Crystal; Symmetry; Functional; Energy above hull (E_hull) [meV/atom]; Atomisation energy per atom [eV/atom]; N(E_F) [per eV per atom]; Unenhanced Sommerfeld coefficient γ [mJ/(mol K²)]; ρ [g/cc]; DFT+SOC formation energy [eV/atom]
La2Ag4Al3Sn; P-4m2; r2SCAN meta-GGA; 83; 3.72; 0.53; 12.4; 6.82; -0.389
Ta2VB6; P6/mmm; r2SCAN meta-GGA; 43; 7.13; 0.29; 6.21; 10.02; -0.712